DFT results

Compound  Symmetry  Case  Method  Remark  Result
NbVO5  Pnma  conduction electrons  HSE06 with spin–orbit coupling  -  Seebeck coefficient S at T = 600 K and doping concentration 1e+18 cm⁻³ -600 uV/K; Seebeck coefficient S at T = 600 K and doping concentration 1e+19 cm⁻³ -403 uV/K; Seebeck coefficient S at T = 600 K and doping concentration 1e+20 cm⁻³ -215 uV/K; Seebeck coefficient S at T = 600 K and doping concentration 1e+21 cm⁻³ -86 uV/K
Ca3N2  C2/m  conduction electrons  HSE06 with spin–orbit coupling  -  Seebeck coefficient S at T = 600 K and doping concentration 1e+18 cm⁻³ -429 uV/K; Seebeck coefficient S at T = 600 K and doping concentration 1e+19 cm⁻³ -236 uV/K; Seebeck coefficient S at T = 600 K and doping concentration 1e+20 cm⁻³ -88 uV/K
PbZr3O7  P2_1/m  p-type carriers  HSE06 with spin–orbit coupling  -  Seebeck coefficient S at T = 600 K and doping concentration 1e+18 cm⁻³ 719 uV/K; Seebeck coefficient S at T = 600 K and doping concentration 1e+19 cm⁻³ 521 uV/K; Seebeck coefficient S at T = 600 K and doping concentration 1e+20 cm⁻³ 322 uV/K; Seebeck coefficient S at T = 600 K and doping concentration 1e+21 cm⁻³ 125 uV/K
spinel MgSc2Se4  -  conduction electrons  HSE06 with spin–orbit coupling  -  Seebeck coefficient S at T = 600 K and doping concentration 1e+18 cm⁻³ -490 uV/K; Seebeck coefficient S at T = 600 K and doping concentration 1e+19 cm⁻³ -296 uV/K; Seebeck coefficient S at T = 600 K and doping concentration 1e+20 cm⁻³ -135 uV/K; Seebeck coefficient S at T = 600 K and doping concentration 1e+21 cm⁻³ -79 uV/K
Hf2ZrSe6  C2/m  conduction electrons  HSE06 with spin–orbit coupling  -  Seebeck coefficient S at T = 600 K and doping concentration 1e+18 cm⁻³ -620 uV/K; Seebeck coefficient S at T = 600 K and doping concentration 1e+19 cm⁻³ -424 uV/K; Seebeck coefficient S at T = 600 K and doping concentration 1e+20 cm⁻³ -232 uV/K; Seebeck coefficient S at T = 600 K and doping concentration 1e+21 cm⁻³ -74 uV/K
α-Mg2V2O7  -  p-type carriers  r2SCAN with spin–orbit coupling  The holes are so heavy that they may hop rather than move in bands, which the calculation assumes  Seebeck coefficient S at T = 600 K and doping concentration 1e+18 cm⁻³ 778 uV/K; Seebeck coefficient S at T = 600 K and doping concentration 1e+19 cm⁻³ 580 uV/K; Seebeck coefficient S at T = 600 K and doping concentration 1e+20 cm⁻³ 382 uV/K; Seebeck coefficient S at T = 600 K and doping concentration 1e+21 cm⁻³ 185 uV/K
ZrTiO4  P1  p-type carriers  HSE06 with spin–orbit coupling  -  Seebeck coefficient S at T = 600 K and doping concentration 1e+18 cm⁻³ 744 uV/K; Seebeck coefficient S at T = 600 K and doping concentration 1e+19 cm⁻³ 546 uV/K; Seebeck coefficient S at T = 600 K and doping concentration 1e+20 cm⁻³ 349 uV/K; Seebeck coefficient S at T = 600 K and doping concentration 1e+21 cm⁻³ 170 uV/K
AuAsO4  C2/c  p-type carriers  HSE06 with spin–orbit coupling  -  Seebeck coefficient S at T = 600 K and doping concentration 1e+18 cm⁻³ 793 uV/K; Seebeck coefficient S at T = 600 K and doping concentration 1e+19 cm⁻³ 594 uV/K; Seebeck coefficient S at T = 600 K and doping concentration 1e+20 cm⁻³ 397 uV/K; Seebeck coefficient S at T = 600 K and doping concentration 1e+21 cm⁻³ 204 uV/K